1. Zr2MnCo4Sn (R-3m): r2SCAN meta-GGA net magnetic moment 7.00 μB per formula unit
2. Pd2CsAs2 (P4/mmm): r2SCAN meta-GGA total spin moment 0.39 μB/formula unit
3. BaSiTeO6 (P312): r2SCAN meta-GGA net moment 0.00 μB per formula unit
4. GaBaSbO (Pmc21): r2SCAN meta-GGA total magnetic moment 0.00 μB/formula unit
5. NdMn2Si2 (I4/mmm): DFT (PBEsol) (remark: other calculations of this phase find no net moment) total magnetic moment 6.53 μB per formula unit
6. ZrAuCd (P63/mmc): r2SCAN meta-GGA net magnetic moment per formula unit 0.00 μB
7. Al4NiCoIr2 (P4/mmm): DFT (PBE) total magnetic moment 0.44 μB per formula unit
8. Hf3LiAs4 (P2/c): r2SCAN meta-GGA total magnetic moment 0.00 μB per formula unit
9. Ag3NaCs2F12 (R-3): r2SCAN meta-GGA net moment 0.00 μB per formula unit
10. MnGa7Al24N32 (Cm): r2SCAN meta-GGA (remark: the magnetic order is undecided) net moment 4.00 μB/formula unit
11. Ca7Se6Cl2 (Fm-3m): r2SCAN+rVV10 magnetic moment per formula unit 0.00 μB
12. NiCoPd2Ca2P4 (C222): rVV10 (remark: another spin order may be lower) total spin moment per formula unit 1.04 μB
13. CrMnF5 (C2/c): r2SCAN meta-GGA net moment per formula unit 8.00 μB
14. Ir2FeHf (P4/mmm): HSE06 hybrid DFT (remark: doubtful: the cell isn't fully relaxed; another spin order may be lower) total spin moment 3.81 μB/formula unit
15. VHfS4 (C2/m): rev-vdW-DF2 magnetic moment per formula unit 0.99 μB
16. MoCs2BrCl6 (P-1): r2SCAN+U+rVV10 magnetic moment per formula unit 1.0 μB
17. 1T-VSe2 (P-3m1): r2SCAN+D3(BJ) total magnetic moment 1.07 μB per formula unit
18. Nb3Ca5O12 (P-1): r2SCAN meta-GGA total magnetic moment 0.00 μB per formula unit
19. FeRaO3 (C2/c): r2SCAN+U magnetic moment 0.00 μB/formula unit
20. Al3CoO6 (R3): r2SCAN+U+rVV10 total magnetic moment 0.00 μB/formula unit
21. NiC2N2Se2 (C2/m): BEEF-vdW (remark: another spin order may be lower) magnetic moment 2.00 μB per formula unit
22. Cd4Na2S5 (I-4): r2SCANh total magnetic moment 0.00 μB per formula unit
23. NbMnSi (P-62m): WC (remark: other calculations of this phase find no net moment) total magnetic moment 0.74 μB/formula unit
24. PtMn2Cr (P4/mmm): WC (remark: doubtful: the run may have ended in a false, metastable or unconverged electronic or spin state) magnetic moment 0.00 μB per formula unit
25. MnCuIn2S4 (Amm2): HSE06 hybrid DFT (remark: another spin order may be lower) total magnetic moment 4.23 μB per formula unit
26. EuClBr (Pnma): PBE+U magnetic moment 7.00 μB/formula unit
27. MoAgO2F4 (C2/m): r2SCAN+U net magnetic moment per formula unit 0.00 μB
28. SnBiO2Cl (I4mm): HSE06+D3 total spin moment 0.00 μB/formula unit
29. Nd3BaN (Pm-3m): HSE06 hybrid DFT (remark: another spin order may be lower) total spin moment 11.03 μB per formula unit
30. ZnAuCaP2 (P3m1): DFT (PBEsol) net moment 0.00 μB/formula unit
31. NF3 (P63mc): rev-vdW-DF2 magnetic moment 0.00 μB/formula unit
32. α-AlTi3C2: DFT (PBEsol) total spin moment 0.00 μB/formula unit